Computed values

Within N12, In3Al3P2Sb4 (P3m1) is found to have a conventional cell volume (12 atoms) of 339.4 Å³ and a volume per atom of 28.28 Å³.
VTaB₂ (Cmcm, no. 63) was studied in DFT-PBEsol, where its cell volume V equals 159.8 Å³ and its number of formula units Z equals 4.
Within HSE03, Sc2Mo2BC2 (P1) is found to have a cell volume V of 186.3 Å³ and a number of atoms in the cell of 14.
Within HSE06+D3, CsSCN (Pnma, no. 62) is found to have a unit-cell volume of 409.0 Å³ and a number of formula units Z of 4.
Within r2SCAN+rVV10, Lu₂BaTe₄ (R3̄m, no. 166) is found to have a volume of the conventional unit cell (hexagonal axes, Z = 3) of 741.1 Å³.
In2SnMoS2 (R-3m) was studied in r2SCAN+rVV10, where its unit cell volume (hexagonal axes) equals 797.8 Å³, its number of formula units Z equals 6 and its volume per atom equals 22.16 Å³.
Within DFT-PBEsol, BiCdBaF (P4/nmm, no. 129) is found to have a unit-cell volume of 208.1 Å³, a number of atoms in the cell of 8 and a volume per atom of 26.01 Å³.
Within DFT-PBEsol, InIrSr (Pnma, no. 62) is found to have a unit-cell volume (Z = 4) of 277.4 Å³.
Within DFT-PBE, InGa5N5Sb (P3m1) is found to have a volume of the conventional unit cell of 184.8 Å³ and a number of atoms in the cell of 12.
SnSiGe₂ (Fmm2, no. 42) was studied in DFT-PBEsol, where its volume of the conventional unit cell equals 420.4 Å³ and its number of formula units Z equals 4.
Within DFT-PBE, Mn₃Er₂Ge₅ (Ibam, no. 72) is found to have a conventional cell volume (40 atoms) of 668.0 Å³.
Within DFT (LDA), PtVSSe₃ (P3m1, no. 156) is found to have a unit-cell volume (Z = 1) of 113.3 Å³.